Simulation summary

LDA run on Mo2S3Se (P21/m) finished: unit-cell volume (12 atoms) = 213.4 Å³
SevenNet-0 (machine-learned potential) run on trirutile-type nickel tantalate finished: unit-cell volume (Z = 2) = 209.8 Å³
rev-vdW-DF2 run on magnesium acetylide (P4_2/mnm, #136) finished: conventional cell volume = 76.17 Å³, number of formula units Z = 2
PET-MAD-S 1.6 (machine-learned potential) run on Sr2Ag2AsBi (P3m1) finished: volume of the unit cell (6 atoms) = 165.2 Å³